Mg2TaN3 [Cmc2_1]; r2SCAN (remark: signs depend on the cell's orientation); clamped-ion electro-optic coefficient r33: -1.30 pm/V; clamped-ion electro-optic coefficient r42: 0.60 pm/V; clamped-ion electro-optic coefficient r23: 0.65 pm/V; clamped-ion electro-optic coefficient r51: 0.45 pm/V; clamped-ion electro-optic coefficient r13: 0.47 pm/V
rhombohedral gallium oxide (01-12) grown on rhombohedral magnesium titanate (01-12), fit 2; r²SCAN+rVV10; W_sep: 3.14 J/m2; shortest nearest-neighbour distance across the interface: 1.88 Å; dipole potential step across the interface: 0.773 eV
W12Po2Se11S11 [P31m]; r²SCAN+D4; magnetization M: 0.0 μB/atom
sodalite-type Ca4Al6O12S [I-43m]; r2SCAN; average phonon frequency of the Ca atoms: 207 cm^-1; average phonon frequency of the Al atoms: 492 cm^-1; average phonon frequency of the O atoms: 477 cm^-1; average phonon frequency of the S atoms: 194 cm^-1
TaNbCo4 [F-43m]; r2SCAN; interband ε2 at 0.5 eV: 130; interband ε2 at 0.75 eV: 105; interband ε2 at 1 eV: 61; interband ε2 at 1.25 eV: 49; interband ε2 at 1.5 eV: 34; interband ε2 at 2 eV: 27
W2Ti [Cmmm]; EAM (force field); volume per atom: 16 A^3/atom
SrSnO3 [Imma], interstitial hydrogen atom (H_i), growth conditions most conducive to defect formation; r²SCAN with HSE06 band edges (remark: The perfect crystal gains by a distortion that a defect or a carrier set off in another calculation, so it is probably unstable at 0 K, and these numbers are for the undistorted form); formation energy with the Fermi level at midgap: 0.11 eV
SrNbO2 [I4/mmm]; r2SCAN; mass per unit volume: 5.81 g/cm3; energy relative to competing phases: 67 meV atom⁻¹; cohesive energy per atom: 6.10 eV/atom; electronic density of states at the Fermi level N(EF): 0.28 per eV per atom